trigonal CdZn2O3 (P31m) / r2SCAN / unit cell volume (12 atoms): 158.1 Å³ / volume per atom: 13.17 Å³
Ca2Pt3CuGa4 (P-4m2) / r2SCAN / unit cell volume (Z = 1): 185.2 Å³ / volume per atom: 18.52 Å³
cubic CdZnCr4S8 (F-43m) / r2SCAN / unit cell volume: 1045 Å³ / number of formula units Z: 4
rhombohedral Bi4Se (R-3m) / r2SCAN+D4 / unit cell volume (hexagonal axes, Z = 18): 3062 Å³
tetragonal Pt2AuIn (P4/mmm) / HISS / unit cell volume: 66.16 Å³ / number of atoms in the cell: 4 / volume per atom: 16.54 Å³
orthorhombic Ca2Au3Ag (Fmmm) / r2SCAN / unit cell volume (48 atoms): 1096 Å³ / volume per atom: 22.83 Å³
orthorhombic LaCl3 (Pnma) / r2SCAN / unit cell volume (16 atoms): 417.4 Å³
hexagonal EuCoOSe (P63mc) / r2SCAN / unit cell volume: 149.8 Å³ / number of atoms in the cell: 8
tetragonal Ta5B2As (I4/mcm) / r2SCAN / unit cell volume: 449.9 Å³ / number of formula units Z: 4 / volume per atom: 14.06 Å³
In5GaN3Sb3 (Pmm2) / r2SCAN / unit cell volume: 276.7 Å³ / number of atoms in the cell: 12 / volume per atom: 23.06 Å³
monoclinic CrMnPt2Cd2 (Pm) / PET-OMat-S (machine-learned potential) / unit cell volume: 127.4 Å³ / number of formula units Z: 1 / volume per atom: 21.23 Å³
tetragonal TlYTe4 (P4/nmm) / r2SCAN+rVV10 / unit cell volume (Z = 2): 370.7 Å³
CuZrI6 (C2) / r2SCAN+rVV10 / unit cell volume (Z = 2): 614.2 Å³
tetragonal YAgAu2 (I4/mmm) / BEEF-vdW / unit cell volume (8 atoms): 169.7 Å³ / volume per atom: 21.22 Å³
ZnAlAsSe (Pmm2) / r2SCAN+rVV10 / unit cell volume (4 atoms): 90.40 Å³
orthorhombic RuCoAl2 (Cmmm) / PBEsol / unit cell volume: 196.8 Å³ / number of atoms in the cell: 16 / volume per atom: 12.30 Å³
orthorhombic Ga15Mo8AsO48 (Fmm2) / r2SCANh / unit cell volume (Z = 4): 2938 Å³
HfCl4 (P2/c) / PBE+D3(BJ) / unit cell volume (Z = 2): 272.8 Å³ / volume per atom: 27.28 Å³
ScRuP (P-62m) / r2SCAN / unit cell volume: 134.0 Å³ / number of formula units Z: 3
orthorhombic TiW3Si2 (Fdd2) / r2SCAN / unit cell volume: 698.4 Å³ / number of formula units Z: 8 / volume per atom: 14.55 Å³
LaTaCuSi (P-1) / r2SCAN / unit cell volume (Z = 20): 1637 Å³
rhombohedral InTe (R-3m) / vdW-DF2 / unit cell volume (hexagonal axes): 499.7 Å³ / number of atoms in the cell: 12
tetragonal La2Ni4GaP3 (P-4m2) / r2SCAN / unit cell volume (10 atoms): 156.7 Å³
hexagonal Pt2Sb3 (P63/mmc) / PET-OMAD-S (machine-learned potential) / unit cell volume: 223.2 Å³ / number of formula units Z: 2 / volume per atom: 22.32 Å³
KCo2(PO4)2 (R-3) / r2SCAN / unit cell volume (hexagonal axes): 501.1 Å³ / number of formula units Z: 3
Y2ZnHfO6 (C2/m) / SevenNet-l3i5+D3(BJ) (machine-learned potential) / unit cell volume: 253.2 Å³ / number of formula units Z: 2
trigonal Zn2Ga3Ge5 (P-3m1) / r2SCAN / unit cell volume: 420.4 Å³ / number of atoms in the cell: 20 / volume per atom: 21.02 Å³
Y2Pt2Pb (P4/mbm) / r2SCAN / unit cell volume: 224.8 Å³ / number of formula units Z: 2
orthorhombic C10H10BCl2F4Mo (Pmmn) / r2SCAN+rVV10 / unit cell volume: 577.9 Å³ / number of formula units Z: 2
ScCuPtSn (F-43m) / PET-MAD-S 1.6 (machine-learned potential) / unit cell volume (16 atoms): 271.1 Å³ / volume per atom: 16.94 Å³
BiTaO4 (Cmmm) / PBEsol / unit cell volume (12 atoms): 169.2 Å³
monoclinic Rb3LaTb2Se6 (C2/m) / r2SCAN+rVV10 / unit cell volume (Z = 2): 753.4 Å³